Computed values

r²SCAN predicts that the (001) surface of Ge2 Rh2 Yb1 in I4/mmm, tetragonal (outermost layer Ge, subsurface 2 Rh) has a work function of 4.6 eV.
r²SCAN predicts that the (103) surface of molybdenum monoboride in I4<sub>1</sub>/amd, tetragonal (outermost layer Mo, subsurface Mo and B) has a work function of 4.4 eV.
r²SCAN+rVV10 predicts that the (103) surface of Li1 Nb2 S4 in C2/m, monoclinic has a work function of 5.3 eV.
r²SCAN gives the (11-21) surface of Ge1 Mn2 in P-62m, hexagonal (outermost layer MnGe, subsurface Mn) a work function of 4.2 eV.
r²SCAN gives the (100) surface of Rh1 Si1 Ta1 in Pnma, orthorhombic (9.5 Å thick layer) a work function of 4.8 eV.
rMS-RPBEl predicts that a thin (001)-oriented layer of In2 Ir1 Sr1 (t ≈ 8 Å, outermost In atoms replaced with Cd) has a work function of 3.5 eV.
r²SCAN gives the (100) surface of Ag1 Ca2 Pd2 in Immm, orthorhombic (4.5 Å thick layer) (remark: doubtful) a work function of 3.3 eV.
r²SCAN predicts that the (010) surface of B4 Pt1 Rh4 Sr2 in Fmmm, orthorhombic (outermost layer half a plane of Sr<sub>2</sub>Pt, subsurface 2 B) has a work function of 2.6 eV.